DFT results

Q: What does r2SCAN-L give for SnGeIn₄Se₈ [R3m]?
A: The volume of the conventional unit cell (hexagonal axes) is 1188 Å³, the number of atoms in the cell is 42 and the volume per atom is 28.30 Å³.

Task: estimate the r2SCAN+D3(BJ) result for CsAs₄N₃O₆ [P6/mmm].
Answer: volume of the conventional unit cell (14 atoms) 239.8 Å³ and volume per atom 17.13 Å³

Task: estimate the r2SCAN+rVV10 result for Tl₄SnS₃ [Cc].
Answer: volume of the conventional unit cell (32 atoms) 877.8 Å³ and volume per atom 27.43 Å³

Task: estimate the r2SCAN result for CsCl-type VRu.
Answer: volume of the conventional unit cell (2 atoms) 26.92 Å³ and volume per atom 13.46 Å³